DFT results

With HSE06 hybrid DFT, we obtain for SrPtO3 [Imma] a longest Pt–neighbour distance in the first coordination sphere of 2.029 Å.
With r2SCAN meta-GGA, we obtain for CuPt2Co3 [C2/m] (-0.75% biaxial strain parallel to (001)) a longest Pt–neighbour distance in the first coordination sphere of 2.813 Å and an out-of-plane strain normal to (001) of 0.841 %.